## amorphous Ni58Zr35Si7
r²SCAN results
remark: a learned potential made the glass; not converged
thermopower at 300 K: 4.8 μV/K

## molybdenum-titanium-nitrogen glass (58 at.% Mo, 9 at.% Ti and 33 at.% N)
r²SCAN results
remark: a learned potential made the glass; some cells are partly ordered; not converged
thermopower at 300 K: -2.3 μV/K

## nickel-platinum-aluminum glass (54 at.% Ni, 28 at.% Pt and 18 at.% Al)
r²SCAN results
remark: a learned potential made the glass; some cells are partly ordered; not converged
thermopower at 300 K: 0.5 μV/K

## molybdenum-tungsten-nitrogen glass (47 at.% Mo, 20 at.% W and 33 at.% N)
r²SCAN results
remark: a learned potential made the glass; not converged
thermopower at 300 K: -1.5 μV/K